formula	symmetry	method	remark	result
Cd4Se3Te	R3m	PET-OMat-S (machine-learned potential)	-	unit cell volume (hexagonal axes) 754.7 Å³; number of formula units Z 3
cesium copper plutonium sulfide (CsCuPu2S4)	Cmcm	DFT (r2SCAN)	-	unit cell volume (32 atoms) 815.0 Å³; volume per atom 25.47 Å³
Ba2Zn3Ga5 intermetallic	P-4m2	r2SCAN+rVV10	-	unit cell volume (Z = 1) 216.0 Å³
Hg3SeS2	Cc	HSE06+D3	-	unit cell volume (24 atoms) 623.0 Å³
vanadium silicide (VSi2)	Cmcm	PET-OMAD-S (machine-learned potential)	doubtful: it relaxed to a cell whose proportions differ from the given one's by over 8%	unit cell volume 152.2 Å³; number of formula units Z 4
Lu3NiAl3Ge2	P-62m	DFT (r2SCAN)	-	unit cell volume 163.1 Å³; number of atoms in the cell 9
lithium telluride (LiTe)	Cmcm	r2SCAN+rVV10	-	unit cell volume 629.0 Å³; number of atoms in the cell 24
β′-AuZn	-	DFT (r2SCAN)	-	unit cell volume (Z = 1) 31.49 Å³; volume per atom 15.74 Å³
AgInGeSe4	I-4	hybrid DFT (HSE06)	-	unit cell volume (14 atoms) 377.3 Å³
potassium indium telluride (KInTe2)	I-4m2	r2SCAN+rVV10	-	unit cell volume (8 atoms) 286.7 Å³
Hf4InPC2	P-6m2	PET-MAD-S 1.6 (machine-learned potential)	-	unit cell volume 130.1 Å³; number of atoms in the cell 8
gallium phosphide (GaP)	R-3m	DFT (PBEsol)	-	unit cell volume (hexagonal axes) 242.3 Å³; number of formula units Z 6